NaCaSiO3(OH) in P2_1 by r2SCAN with HSE06 band edges (remark: only lower bounds) -> Fermi-level limit for hole doping measured upward from the top of the valence band 1.64 eV, depth of the n-type pinning level below E_C 2.81 eV
TlHCO2 in Pnna by r2SCAN with HSE06 band edges -> Fermi-level limit for hole doping measured upward from the top of the valence band 1.92 eV, depth of the n-type pinning level below E_C 2.25 eV
Y3Au3Bi4 in I-43d by r2SCAN+rVV10 with HSE06 band edges -> Fermi-level limit for hole doping measured upward from the top of the valence band -0.19 eV, depth of the n-type pinning level below E_C -0.19 eV
marcasite FeTe2 in Pnnm by r2SCAN with HSE06 band edges -> Fermi-level limit for hole doping measured upward from the top of the valence band -0.61 eV, depth of the n-type pinning level below E_C 0.21 eV